Computed values

At the r2SCAN level, Ti4Cd2N in Fd-3m shows a unit cell volume (Z = 16) of 1739 Å³.
At the r2SCAN level, SrCaFeN<sub>2</sub> in No. 12 shows a cell volume V (Z = 4) of 355.0 Å³.
At the PET-OMat-S (machine-learned potential) level, RhCoNi<sub>2</sub>Al<sub>4</sub> in No. 38 shows a volume of the conventional unit cell of 197.7 Å³ and a number of atoms in the cell of 16.
According to r2SCAN, ScCoGa<sub>3</sub> in No. 62 has a unit cell volume of 317.2 Å³, a number of atoms in the cell of 20 and a volume per atom of 15.86 Å³.
According to HSEsol, BaSr<sub>2</sub>S<sub>3</sub> in No. 71 has a volume of the conventional unit cell of 341.3 Å³, a number of atoms in the cell of 12 and a volume per atom of 28.44 Å³.
According to r²SCAN+rVV10, CsKSnI<sub>6</sub> in No. 82 has a volume of the unit cell of 761.2 Å³, a number of formula units Z of 2 and a volume per atom of 42.29 Å³.
At the r2SCAN level, Tm<sub>15</sub>Co<sub>20</sub>Ni<sub>13</sub> in No. 216 shows a unit cell volume (Z = 4) of 2792 Å³.
According to r²SCAN+rVV10, TiCu<sub>2</sub> in No. 63 has a unit cell volume of 155.1 Å³ and a number of formula units Z of 4.
At the PET-OMAD-S (machine-learned potential) level, Cs<sub>2</sub>MgCdAs<sub>2</sub> in No. 115 shows a cell volume V of 180.7 Å³, a number of formula units Z of 1 and a volume per atom of 30.12 Å³.
According to r²SCAN+rVV10, CsCrH<sub>2</sub>F<sub>2</sub> in No. 160 has a unit-cell volume (hexagonal axes) of 1015 Å³ and a number of atoms in the cell of 54.
According to LDA, Au5Cd in P-62m has a unit-cell volume (6 atoms) of 102.6 Å³.
According to r²SCAN+D3(BJ), Hf<sub>6</sub>P<sub>3</sub>Se<sub>4</sub>S<sub>2</sub> in No. 12 has a unit cell volume (30 atoms) of 637.9 Å³.
At the MACE-MPA-0 (machine-learned potential) level, face-centered cubic elemental lead shows a unit cell volume (4 atoms) of 125.1 Å³ and a volume per atom of 31.26 Å³.
According to r2SCAN, Fe<sub>6</sub>Co<sub>9</sub>Cu in No. 123 has a volume of the unit cell of 180.8 Å³ and a number of formula units Z of 1.
At the r2SCAN level, La<sub>12</sub>OCl<sub>34</sub> in No. 2 shows a conventional cell volume (47 atoms) of 1290 Å³.
At the r2SCAN level, SrZrTaIr<sub>2</sub> in No. 119 shows a unit cell volume of 220.7 Å³ and a number of formula units Z of 2.
According to r2SCAN, Sr<sub>2</sub>CuNiN<sub>2</sub> in No. 11 has a unit cell volume of 631.8 Å³ and a number of formula units Z of 6.
According to r²SCAN+rVV10, Mg<sub>2</sub>BrI<sub>3</sub> in No. 6 has a volume of the unit cell (6 atoms) of 195.5 Å³.
According to r2SCAN, CdHg<sub>2</sub>Zn<sub>2</sub>Te<sub>5</sub> in No. 44 has a conventional cell volume of 651.4 Å³, a number of formula units Z of 2 and a volume per atom of 32.57 Å³.
According to PBE, ErFe2Al10 in Cmcm has a conventional cell volume of 808.1 Å³ and a number of atoms in the cell of 52.
According to r²SCAN+rVV10, CdIn<sub>4</sub>Sb<sub>4</sub>Te in No. 1 has a conventional cell volume (10 atoms) of 348.2 Å³ and a volume per atom of 34.82 Å³.
At the r2SCAN level, BaZrN2O8 in P-3m1 shows a unit cell volume of 162.2 Å³ and a number of atoms in the cell of 12.
At the r²SCAN+rVV10 level, SrBiO<sub>2</sub>Br in No. 11 shows a cell volume V of 226.8 Å³ and a number of atoms in the cell of 10.
According to r²SCAN+rVV10, Ti<sub>5</sub>Fe<sub>2</sub>Ru<sub>8</sub>Sn<sub>2</sub>Si<sub>3</sub> in No. 166 has a unit cell volume (hexagonal axes) of 817.8 Å³ and a number of atoms in the cell of 60.
According to PBEsol, GeSi<sub>4</sub>C<sub>5</sub> in No. 156 has a conventional cell volume of 106.5 Å³ and a number of formula units Z of 1.
At the HSE06 level, Tl<sub>2</sub>CdSnTe<sub>4</sub> in No. 121 shows a volume of the conventional unit cell of 543.0 Å³ and a number of formula units Z of 2.
According to r2SCAN, Ca<sub>4</sub>GeS<sub>5</sub> in No. 79 has a unit cell volume (20 atoms) of 456.6 Å³ and a volume per atom of 22.83 Å³.
According to r2SCAN, CeCoGe<sub>2</sub> in No. 63 has a cell volume V (Z = 4) of 296.3 Å³.
At the SevenNet-l3i5 (machine-learned potential) level, marcasite-type RuSb2 in Pnnm shows a unit-cell volume (6 atoms) of 131.2 Å³.
According to r2SCAN, CsThAu<sub>2</sub>Sb<sub>2</sub> in No. 194 has a volume of the conventional unit cell (12 atoms) of 380.2 Å³.
At the PBEsol level, Y<sub>6</sub>CN<sub>2</sub>O<sub>3</sub> in No. 12 shows a unit cell volume (Z = 2) of 340.2 Å³.
At the PET-OMAD-S (machine-learned potential) level, SrAlPd<sub>2</sub>Ga in No. 119 shows a cell volume of 196.7 Å³ and a number of formula units Z of 2.